| crystal | symmetry | system | functional | remark | result | observed |
|---|---|---|---|---|---|---|
| MgBeSn2As4 | I-4 | magnesium-on-tin antisite (Mg_{Sn}), 2d position, fractional coordinates 0, 0.5, 0.75, optimal growth conditions for forming this defect | r2SCAN+rVV10 with HSE06 band edges | further charges may be stable | formation energy with the Fermi level at midgap 1.02 eV | - |
| TiV2O7 | Pa-3 | - | r2SCAN+U | - | G-modulus 38 GPa; tensile modulus 96 GPa | - |
| HfB | P2_1/m | - | PBEsol | - | theoretical band gap 0.00 eV | HfB (cubic, Fm-3m): band gap = 0 eV (a metal, no gap) |
| KCuSe | P6_3/mmc | - | r2SCAN | - | per-axis rms displacement of K atoms from equilibrium at 0 K 0.062 Å; per-axis rms displacement of Cu atoms from equilibrium at 0 K 0.050 Å; per-axis rms displacement of Se atoms from equilibrium at 0 K 0.046 Å | - |
| BaSrZn2O2Se2 | P3m1 | selenium-site fluorine (F_{Se}), Wyck. 1a, frac. coords. 0 0 0.7, most defect-favoring growth limit | r2SCAN with HSE06 band edges | further charges may be stable | formation energy with the Fermi level at midgap 1.36 eV | - |
| SnGe5Si8 | R3m | neutral hydrogen at an interstitial site (H_{i}), 42-atom supercell, referenced to the pure elements | HSE06 | doubtful: it includes the strain energy of another functional's geometry | ΔEf 1.57 eV | - |
| MoP2(010) [Cmc2_1]/TaN(100) [Fm-3m] interface | - | - | r2SCAN+rVV10 | - | work of separation 1.79 J m-2; d_min (film–substrate) 2.55 Å; contact potential difference 1.82 eV | - |
| AgCd2GaTe4 | I-42m | - | r2SCAN+rVV10 | - | Vzz(Ag) 3.57 ×10²¹ V/m²; Ag quadrupolar asymmetry parameter ηQ 0.00; Vzz(Cd) -0.69 ×10²¹ V/m²; Cd quadrupolar asymmetry parameter ηQ 0.00; Vzz(Ga) 0.164 ×10²¹ V/m²; Ga quadrupolar asymmetry parameter ηQ 0.00 | - |
| NbRuPt2 | P4/mmm | - | LDA | - | mean density of states in a window of roughly ±0.4 eV centred on EF 0.564 states/eV per atom | - |
| BaCuIn3 | I4mm | - | r2SCAN | - | worst-axis resistivity scaling figure of merit ρ0 × λ 20.1 ×10⁻¹⁶ Ω m² | - |
| Cs2CaP2O6 | R-3m | - | r2SCAN+rVV10 | - | G-modulus 41 GPa; tensile modulus 103 GPa | - |
| DyRhBi | P-62m | - | r2SCAN | - | 6p-projected electron count per Bi site in the occupied bands 3.4; occupied Bi 6p band center relative to the Fermi level -3.58 eV | - |
| Sc3NiC4 | Immm | - | r2SCAN | - | compression modulus 185 GPa | - |
| Nb9Ni4Ge | I4/mcm | (1 0 0) slab, outermost layer Nb, subsurface Nb and 2 Ni and, on the other side, outermost layer Ni, subsurface Nb | r2SCAN | - | surface energy averaged over both terminations 2.71 J m-2; directionally averaged mean tensile surface stress f 1.3 N/m | - |
| GaPS2TeSe | P1 | - | PBEsol+D3(BJ) | - | orientationally averaged effective hole mass (harmonic average) 0.659 mₑ | - |
| MgCu5Au7 | Imm2 | - | r2SCAN | - | total DOS at the Fermi energy calculated with SOC 0.28 per eV per atom | - |
| HfTi4Bi | C2/m | - | r2SCAN | - | average Hf Bader charge 0.17 e; average Ti Bader charge 0.30 e; average Bi Bader charge -1.39 e | - |
| HfSe3 | Cmcm | - | r2SCAN+rVV10 | elastically unstable | 11 component of the elastic stiffness tensor in Voigt notation 104 GPa; 12 component of the elastic stiffness tensor in Voigt notation 7.1 GPa; 13 component of the elastic stiffness tensor in Voigt notation 18.1 GPa; 22 component of the elastic stiffness tensor in Voigt notation 47.9 GPa; 23 component of the elastic stiffness tensor in Voigt notation 14.9 GPa; 33 component of the elastic stiffness tensor in Voigt notation 139 GPa | - |
| CuAu-I-type MnIr | - | dilute W impurity | r2SCAN | it replaces Mn; with a chemical potential of -0.91 eV for the replaced atom | solution energy E_sol (elemental solute reference) -0.32 eV | - |
| YCo2B2 | I4/mmm | - | r2SCAN | - | real part of the dielectric function at 633 nm 1.9; imaginary dielectric function ε2(633 nm) 16 | - |
| Nb3Zr3VBi2 | P-62m | - | PET-OMat-S (machine-learned potential) | - | shear modulus (VRH average) 41.39 GPa; polycrystalline Young's modulus (Hill) 109.9 GPa; c11 166.3 GPa; c12 95.45 GPa; c13 80.20 GPa; c33 128.4 GPa | - |
| Tb4Rh7Sb6 | Im-3m | - | r2SCAN | - | critical temperature Tc (Coulomb pseudopotential μ* = 0.10, 4f moments excluded) 1.2 K; critical temperature Tc (Coulomb pseudopotential μ* = 0.16, 4f moments excluded) 0.29 K | - |
| film of SrCN2(11-20) [R-3m] on Nd2O3(0001) [P-3m1] | - | - | r2SCAN+rVV10 with HSE06 band edges | 4f levels left out | valence band offset ΔEv (positive if lower in Nd2O3) 0.27 eV; conduction band offset ΔEc (positive if lower in Nd2O3) -0.60 eV | - |
| LiMn3Se2S4 | P-3m1 | - | r2SCAN+rVV10 | - | net magnetization 0.65 T; spin polarization P at the Fermi energy 95 % | - |
| 1T-PtS2 | - | at 600 kelvin | r2SCAN+rVV10 | - | κL 39 W/(m·K); isotope-pure lattice thermal conductivity (LTC) 39 W/(m·K); lattice thermal conductivity at a crystallite size of 100 nm 20 W/(m·K); lattice thermal diffusivity 18 mm²/s; volumetric heat capacity at constant volume 2.14 MJ/(m³ K); anharmonic linewidth/frequency (heat-capacity-weighted, %) 0.69 | - |
| Hg2GeSe4(001) [I-4]/BaSnO3(100) [Pm-3m] interface | - | - | r2SCAN+rVV10 | - | work of separation 0.747 J m-2; d_min (film–substrate) 2.25 Å; interface dipole (ID) -0.0479 eV | - |
| Sc2VN3 | C2/m | - | r2SCAN | - | V/N 10.5 Å³/atom | - |
| ScNi9Ge2 | P4/mmm | - | r2SCAN | - | net spin moment 0.08 μB/atom | - |
| Pd4AgP | C2/c | - | r2SCAN | - | Fermi-level density of states 0.35 per eV per atom | - |
| YFe | R-3m | - | r2SCAN+rVV10 | - | 11 component of the elastic stiffness tensor in Voigt notation 59.3 GPa; 12 component of the elastic stiffness tensor in Voigt notation 16.0 GPa; 13 component of the elastic stiffness tensor in Voigt notation 28.5 GPa; 33 component of the elastic stiffness tensor in Voigt notation 57.6 GPa; 44 component of the elastic stiffness tensor in Voigt notation 30.4 GPa; 14 component of the elastic stiffness tensor in Voigt notation 2.8 GPa | - |
| La9Sn3N2 | P-3m1 | - | r2SCAN | - | total DOS at the Fermi energy calculated with SOC 0.80 per eV per atom | - |
| Sn3PbSi2 | Imm2 | (100) biaxial strain, ε = +2.4% | PET-OMat-S (machine-learned potential) | - | wavenumber of the lowest-lying optical phonon at the Brillouin zone centre (negative if imaginary) 35.51 1/cm | - |